| Crystal | Symmetry | System | Theory | Remark | Result |
|---|---|---|---|---|---|
| (100) Rh2Si surface | Pnma, #62 | t_film = 8.0 Å | PBEsol | - | average DOS within approximately ±0.2 eV of the Fermi level 0.735 states/eV per atom |
| Nb3B2 | P4/mbm, #127 | - | OFR2 | - | average DOS within approximately ±0.2 eV of the Fermi level 0.267 states/eV per atom |
| BaAl | Pm-3m, #221 | - | HSE03 | - | average DOS within approximately ±0.2 eV of the Fermi level 0.718 states/eV per atom; average Fermi velocity 5.609 10⁵ m/s |
| Fe6Co | R-3m, #166 | - | HSEsol | - | average DOS within approximately ±0.2 eV of the Fermi level 0.436 states/eV per atom; spin polarisation near the Fermi level -57.30 %; largest atomic spin magnetic moment 3.003 Bohr magnetons |
| TaIrCu4 | F-43m, #216 | - | HSE06 | - | average DOS within approximately ±0.2 eV of the Fermi level 0.076 states/eV per atom |
| RbLaAs | Imm2, #44 | with the lattice vectors of KLaAs | LDA | - | average DOS within approximately ±0.2 eV of the Fermi level 0.674 states/eV per atom |
| MgPd5Se | P4/mmm | on the lattice of MgPd5Te | PBEsol | - | average DOS within approximately ±0.2 eV of the Fermi level 0.308 states/eV per atom |
| TiGeAs | I4mm, #107 | - | r2SCAN+SOC | - | average DOS within approximately ±0.2 eV of the Fermi level 0.345 states/eV per atom; average Fermi velocity 6.279 10⁵ m/s |
| TaV3CN3 | P4mm, #99 | with the lattice vectors of TaNb3CN3 | r²SCAN | doubtful | average DOS within approximately ±0.2 eV of the Fermi level 0.451 states/eV per atom; spin polarisation near the Fermi level 18.08 %; largest atomic spin magnetic moment 1.715 Bohr magnetons |
| YZrInGa | P4mm, #99 | - | optB88-vdW | - | average DOS within approximately ±0.2 eV of the Fermi level 0.926 states/eV per atom |
| (100) SrAu2Al2 surface | I4/mmm, #139 | t_film = 6.5 Å | HSE06 | - | average DOS within approximately ±0.2 eV of the Fermi level 0.401 states/eV per atom |
| TaTiW8 | P-1, #2 | - | BEEF-vdW | - | average DOS within approximately ±0.2 eV of the Fermi level 0.480 states/eV per atom |